Computed values

PET-OMAD-S (machine-learned potential) predicts that MgSnO3 (magnesium metastannate) (space group C2/m) has a cell volume V (20 atoms) of 236.9 Å³.
r2SCAN predicts that YbPtIn (space group P-62m) has a cell volume V of 194.7 Å³ and a number of formula units Z of 3.
PBEsol gives Rb4CsI5 (space group Immm) a cell volume V of 1002 Å³, a number of formula units Z of 2 and a volume per atom of 50.12 Å³.
vdW-DF2 gives RuIrGe2 (space group Pmc21) a cell volume V (Z = 2) of 135.8 Å³.